Computed values

With DFT (r2SCAN), we obtain for the Hf-V-Mo compound HfVMo (Imma) a net magnetic moment μ of 0.0 μB per atom. Calculations on N substituting for S in LaSO (Cmce) (8.33% N) with DFT-PBEsol yield a largest on-site spin moment of 0.302 Bohr magnetons. With DFT (r2SCAN), we obtain for the Ni-Zn compound Ni3Zn5 (P4/mmm) a smallest principal value of the phonon-limited resistivity tensor at room temperature of 5.34 uOhm cm, a resistivity anisotropy ρ_max/ρ_min of 1.56, a phonon contribution to the resistivity at 77 K (Ziman formula, r2SCAN meta-GGA) of 1.11 uOhm cm, a phonon-limited (1/ρ)(dρ/dT) at room temperature from r2SCAN of 0.36 % per K, a Drude mean free time of electrons at room temperature from the r2SCAN functional of 18.9 fs and a plasma energy ħω_p (r2SCAN) of 6.07 eV. With r2SCAN+rVV10, we obtain for TaNbS (P4/nmm) a mass density of 9.96 g/cm³, a formation energy ΔEcp relative to the most competing phases of 46 meV atom⁻¹, a cohesion energy of 6.81 eV/atom and a Fermi-level density of states of 0.57 per eV per atom. With a learned potential, quasi-harmonic to first order, on a structure that the potential relaxed and DFT didn't, we obtain for the Dy-Pt-Ga compound Dy3Pt4Ga4 (Immm) an orientationally averaged coefficient of linear thermal expansion α at room temperature from a machine-learned interatomic potential of 11.5 ×10⁻⁶ K⁻¹, a MLIP-predicted mean CLTE, 300 K to 1000 K of 11.8 ×10⁻⁶ K⁻¹, a mean Grüneisen constant at room temperature using a machine-learned force field of 2.07, a (∂P/∂T)_V at room temperature from a machine-learned interatomic potential of 4.49 MPa/K, an αa(300 K) from a machine-learned interatomic potential of 16.5 ×10⁻⁶ K⁻¹ and an αb (300 K, MLIP) of 10.6 ×10⁻⁶ K⁻¹. Calculations on the Ti-Mo-Cu compound TiMoCu2 (P4mm) with DFT-PBEsol yield a volume of 14 Å^3/atom. With hybrid DFT (HSE06), we obtain for Tl2CaO4 (thallium calcium oxide) (Cmcm) a computed minimum direct band gap of 1.32 eV and a computed energy gap including spin-orbit interaction of 1.02 eV. With r2SCAN0, we obtain for Fr2KYCl6 (P-3m1) a volume of 39 Å^3/atom.